First-principles data

r2SCAN gives LuY15O24 in C2, no. 5 (for T = 600 K) a lattice thermal conductivity κ_L of 5.4 W/(m·K), a κ_lat without phonon-isotope scattering of 5.5 W/(m·K), a polycrystalline lattice thermal conductivity (100 nm grain size) of 3.6 W/(m·K), a lattice thermal diffusivity α_L of 2.1 mm²/s, a C_V per unit volume of 2.63 MJ/(m³ K) and a heat-capacity-weighted anharmonic linewidth (% of frequency) of 3.0.